compound  space group  system  method  remark  result
orthorhombic Ca$_{2}$GeS$_{4}$  Pnma  -  r²SCAN+rVV10  without LO-TO splitting  highest optical phonon frequency at Γ 412 cm⁻¹
monoclinic KAgHgBr$_{4}$  P2$_{1}$/m  -  r²SCAN+rVV10  -  volume 30.4 Å^3/atom
CsAuTe  Pmma  -  r²SCAN+rVV10 and r²SCAN  -  strongest infrared line wavenumber 167 cm⁻¹; infrared intensity I$_{IR}$ of the strongest IR-active phonon 30.6 km/mol; total infrared intensity 109 km/mol; frequency of the highest polar LO mode 205 cm⁻¹
(01$\bar{1}$2) trigonal Ti$_{3}$NbMn$_{6}$Al$_{2}$ surface  P3m1  -  r2SCAN  -  surface energy per unit area 2.20 J/m2
Y3Ni4Ge4  Immm  -  HISS  -  mean density of states in a window of roughly ±0.4 eV centred on E$_{F}$ 0.316 states/eV per atom
tetragonal Cu$_{4}$SiAsSe$_{4}$  I$\bar{4}$  -  r²SCAN, from the optical spectrum  -  intraband plasma frequency 2.30 eV
monoclinic VZrS$_{2}$Se$_{2}$  C2/m  -  BEEF-vdW  -  mean density of states in a window of roughly ±0.2 eV centred on E$_{F}$ 0.508 states/eV per atom; spin polarization around the Fermi energy 84.34 %; maximum site-projected spin moment 1.200 Bohr magnetons
bixbyite indium(III) oxide  -  C$_\text{O}$-C$_\text{O}$ pair  HSE06  C_O–C_O(+8) is lower with its parts further apart; C_O–C_O(+8) may not be converged; a level of C_O–C_O may be missing; shallow levels aren't counted  highest stable charge state 8 e
TlWF6  P-1  -  r²SCAN+U  -  volume 16.1 Å^3/atom
Cu3MnSe4  P-43m  -  r2SCAN  -  unscreened Drude plasma energy 1.75 eV; lowest plasmon energy 16.80 eV; solar absorptivity of the opaque material 71 %; T$_{vis}$ of a 10 nm film 61 %; mean imaginary part of the interband dielectric function from 800 to 2500 nm 10
orthorhombic titanium monosilicide  Cmcm  -  r2SCAN  -  lowest optical phonon frequency at Γ (imaginary shown as negative) 194.3 cm⁻¹
trigonal MgGeTeO$_{6}$  P$\bar{3}$1c  -  HSE06  -  calculated band gap E$_{g}$ 4.73 eV
tetragonal U$_{2}$Pt$_{2}$In  P4/mbm  -  LDA  not the ground state  magnetization M 0.63 μB/atom
MgCaO2  R-3m  -  PBEsol  -  volume 11.4 Å^3/atom
rhombohedral Sr$_{2}$AgRuO$_{6}$  R3  -  r2SCAN  -  spin splitting between the valence band edges 0.17 eV; width of the fully spin-polarized energy window above the CBM 0.86 eV
ZnV3O8  Cm  -  HSE06  -  high-frequency dielectric constant ε$_{∞}$ 6.05; refraction index 2.46; birefringence magnitude 0.280; electronic zero-frequency reflectivity R(0) 0.178; electronic polarisability 20.6 Å³ per formula unit
orthorhombic Ag$_{6}$SnBi  Pmm2  -  r2SCAN  -  ⟨q$_{Bader}$⟩(Ag) -0.05 e; ⟨q$_{Bader}$⟩(Sn) 0.22 e; ⟨q$_{Bader}$⟩(Bi) 0.11 e
monoclinic Tl$_{3}$LaPu$_{2}$Te$_{6}$  C2/m  -  r²SCAN+rVV10  -  convex hull distance ΔE$_{hull}$ 0.0 meV/atom; E$_{coh}$ 3.95 eV per atom; ρ 7.68 g cm⁻³; DFT+SOC formation energy -1.083 eV per atom
cubic Tl$_{6}$VBr$_{8}$  Fm$\bar{3}$m  -  r²SCAN+U+rVV10  -  volume 37.0 Å^3/atom
hexagonal barium monoaluminate  P6$_{3}$  v$_\text{O}$ defect, Wyckoff 6c, x = 0.18, y = 0.68, z = 0.74  r²SCAN with HSE06 band edges  further charges may be stable  E$_{ZPL}$ (hole capture, initial charge 0) 3.04 eV; relaxation energy for hole capture in charge state 0 1.44 eV; mean phonon energy ħω for hole capture at q = 0 63 meV; lower-bound Huang-Rhys factor for capture of a hole by the defect with charge 0 23.0; classical hole capture barrier (q = 0) 0.44 eV; luminescence peak if a centre of charge 0 captures a hole radiatively 1.60 eV
(110) tetragonal Sr$_{2}$MgRhO$_{6}$ surface  I4/m  O termination above MgRhO$_{2}$, from the bulk band edges  r2SCAN  -  E$_{vac}$ − E$_{VBM}$ 6.07 eV
trigonal TlSrNpBr$_{6}$  P$\bar{3}$1c  -  r²SCAN+U  -  convex hull distance ΔE$_{hull}$ 46 meV/atom; ρ 4.63 g cm⁻³
rhombohedral Ca3TmRh8(10-14) surface  R3m  -  r2SCAN  -  surface energy per unit area 1.72 J/m2
orthorhombic Sr$_{2}$Ni$_{3}$  Cmce  -  r2SCAN  -  C11 100 GPa; C12 43.4 GPa; C13 53.6 GPa; C22 77.5 GPa; C23 40.3 GPa; C33 101 GPa
trigonal SrFePuO$_{6}$  P$\bar{3}$1c  -  HSE06  -  magnitude of the largest Fe magnetic moment within atomic spheres 4.01 Bohr magnetons; magnitude of the largest Pu magnetic moment within atomic spheres 1.30 Bohr magnetons
orthorhombic ZnGa$_{6}$Al  Amm2  -  r2SCAN  -  unscreened Drude plasma energy 9.14 eV; smallest principal Drude plasma energy ħω_p 8.30 eV; lowest plasmon energy 13.77 eV; plasmonic quality factor −ε$_{1}$/ε$_{2}$ at 633 nm 0.79; solar absorptivity of the opaque material 17 %; T$_{vis}$ of a 10 nm film 7 %
1T-TaSe$_{2}$/1L-SnO contact  -  -  r²SCAN+rVV10  -  unrelaxed work of separation W$_{sep}$ 0.247 J/m2; vertical distance between the monolayer and the surface 3.50 Å; work function Φ of the contact 4.82 eV
trigonal Ba$_{5}$Pt$_{2}$O$_{9}$  P321  N$_\text{O}$ defect, crystallographic site 3f, (x, y, z) = (0.15, 0, 0.5)  r²SCAN with HSE06 band edges  -  (0/−) CTL above the VBM 1.77 eV; (0/−) CTL below the CBM 1.90 eV
tetragonal Fe$_{5}$Co$_{2}$Ge  I4/mmm  -  SevenNet-0 (machine-learned potential)  -  lowest optical phonon frequency at Γ (imaginary shown as negative) -90.09 cm⁻¹
monoclinic ordered Mg$_{0.25}$Zn$_{0.5}$Cd$_{0.25}$Te  Pm  -  HSE06  -  formation enthalpy -0.71 eV per atom
trigonal ordered Ba$_{0.5}$Ca$_{0.5}$AgAs  P$\bar{3}$m1  -  r²SCAN+rVV10  -  m$_{h}$ (∥ ab) 0.12 m_e; hole effective mass along [001] 0.71 m_e
(11$\bar{2}$0) rhombohedral Ba$_{2}$MgAu$_{6}$Si surface  R$\bar{3}$m  13.5 Å thick  PBEsol  -  work function Φ 4.04 eV